{"compound": "VCo2Ge", "space_group": "Fm-3m", "method": "DFT (PBEsol)", "cell volume V (Z = 4) [Å³]": 185.6}
{"compound": "PtGe2O6", "space_group": "P4_2/mnm", "method": "r2SCAN meta-GGA", "cell volume V (18 atoms) [Å³]": 177.8}
{"compound": "Na3O(N3)", "space_group": "P4/mbm", "method": "r²SCAN+rVV10", "cell volume V (14 atoms) [Å³]": 194.3}
{"compound": "Al3Si5N9O", "space_group": "Pbcm", "method": "DFT (PBEsol)", "cell volume V [Å³]": 737.2, "number of formula units Z": 4}
{"compound": "EuRuRhP2", "space_group": "I-4m2", "method": "r2SCAN meta-GGA", "cell volume V [Å³]": 177.3, "number of formula units Z": 2}
{"compound": "Co6MoSi6", "space_group": "P6/mmm", "method": "r²SCAN+rVV10", "cell volume V (13 atoms) [Å³]": 146.3}
{"compound": "YIn2AlN4", "space_group": "Pmm2", "method": "DFT (PBE)", "cell volume V (8 atoms) [Å³]": 100.1, "volume per atom [Å³]": 12.51}
{"compound": "Cu3AsTe4", "space_group": "I-42m", "method": "HSE06+D3", "cell volume V (16 atoms) [Å³]": 403.4}
{"compound": "AlIn2N2P", "space_group": "Imm2", "method": "MS-PBEl", "cell volume V [Å³]": 203.4, "number of atoms in the cell": 12}
{"compound": "Ag6CdO8", "space_group": "Fm-3m", "method": "r2SCAN meta-GGA", "cell volume V (Z = 4) [Å³]": 965.4, "volume per atom [Å³]": 16.09}
{"compound": "Ba2P", "space_group": "Fm-3m", "method": "PET-OMat-S (machine-learned potential)", "cell volume V (12 atoms) [Å³]": 462.0}
{"compound": "Y2HfSiO7", "space_group": "Cm", "method": "DFT (PBE)", "cell volume V (Z = 2) [Å³]": 325.9}
{"compound": "MnWCl5", "space_group": "C222_1", "method": "r²SCAN+U+rVV10", "cell volume V (28 atoms) [Å³]": 691.6}
{"compound": "Nb2MoRu4Rh", "space_group": "P4/mmm", "method": "r2SCAN meta-GGA", "cell volume V (Z = 1) [Å³]": 118.5, "volume per atom [Å³]": 14.81}
{"compound": "ThMn3CoP12", "space_group": "R-3", "method": "r2SCAN meta-GGA", "cell volume V (hexagonal axes) [Å³]": 732.9, "number of atoms in the cell": 51}
{"compound": "MoRu2Ni", "space_group": "P4/mmm", "method": "SevenNet-l3i5 (machine-learned potential)", "cell volume V [Å³]": 54.61, "number of formula units Z": 1, "volume per atom [Å³]": 13.65}